Simulation summary

BEEF-vdW gives PdTe5 in P-1, No. 2 a cell volume of 182.1 Å³ and a number of atoms in the cell of 6.
DFT-LDA gives TiIrSi2 in Pmc2_1, No. 26 a cell volume (Z = 2) of 109.3 Å³.